Formula & Space group & Case & Method & Remark & Result \\
\hline
tetragonal Hf2NbGa2 & P4/mbm & on the lattice of Ta2NbGa2 & PBEsol & - & elastic tensor component C33 287.9 GPa; elastic tensor component C44 145.3 GPa; Poisson's ratio ν_H in the Hill approximation 0.275; longitudinal sound velocity v_l (polycrystalline) 5.489 km s⁻¹; transverse wave speed c_T in a polycrystalline solid 3.059 km s⁻¹; θ_D from elastic constants 400.1 K \\
CuS(0001)/Cu(111), fit 2 & - & - & r2SCAN+rVV10 & - & ideal work of separation 1.80 J/m^2; closest atomic contact across the interface 2.27 Å; Φ(CuS) − Φ(Cu) 0.815 eV \\
SrCa(CO3)2 & Pmc21 & - & r²SCAN & - & electron polaron coupling constant α 4.37; electron-polaron binding energy E_b 250 meV; Fröhlich coupling constant α for holes 9.58; averaged LO-phonon energy E_LO 53 meV \\
BaSrZrNbO6 & F-43m & - & r²SCAN & - & average Bader volume per Ba atom 21.7 Å^3; average Bader volume per Sr atom 17.4 Å^3; average Bader volume per Zr atom 10.1 Å^3; average Bader volume per Nb atom 9.5 Å^3; average Bader volume per O atom 13.6 Å^3 \\
RbBe2P3O10 & C2/c & at 600 K & r²SCAN & - & lattice thermal conductivity 1.6 W/m·K; phonon thermal conductivity of the isotopically pure crystal 1.6 W/m·K; polycrystalline lattice thermal conductivity (100 nm grain size) 1.5 W/m·K; lattice thermal diffusivity α_L 0.62 mm²/s; ρc_v 2.62 MJ/(m³ K); anharmonic phonon linewidth as a percentage of phonon frequency (weighted by heat capacity) 3.8 \\
YBiO2S & P3m1 & - & r²SCAN & signs depend on the cell's orientation & ionic contribution to the Pockels coefficient r13 -6.61 pm/V; ionic contribution to the Pockels coefficient r51 -4.59 pm/V; ionic contribution to the Pockels coefficient r22 -0.77 pm/V; ionic contribution to the Pockels coefficient r33 -2.36 pm/V \\
rhombohedral Ti3SeS5 & R3 & - & optPBE-vdW & - & density of states within about 0.2 eV of the Fermi energy 0.155 states/eV per atom \\
Fe3S & I-4 & (100) surface, ending in Fe over S and Fe & r²SCAN & - & work function Φ 4.3 eV \\